* Y3Cr2N6 in C2/m: r2SCAN+SOC magnetocrystalline energy 0.040 meV per magnetic atom
* InNbTi3 in Cmcm: r2SCAN+SOC magnetocrystalline energy 0.024 meV per magnetic atom, spin-only magnetisation 0.24 T
* Cr4FeLiO8 in F-43m: r2SCAN+SOC magnetocrystalline energy -0.065 meV per magnetic atom, spin-only magnetisation 0.08 T; vs experiment: Li0.5Fe0.5Cr2O4 (alloy, F-43m): saturation moment per atom 0.014 μB
* Mn3CoAs4 in P2/m: r2SCAN+SOC magnetocrystalline energy 0.068 meV per magnetic atom, magnetic anisotropy field H_K 0.79 T, magnetic hardness parameter κ 0.62, BH_max limit 217 kJ/m³, spin-only magnetisation 1.04 T
* Ni6GaGe in P4/mmm: r2SCAN+SOC magnetocrystalline energy 0.0004 meV per magnetic atom, spin-only magnetisation 0.17 T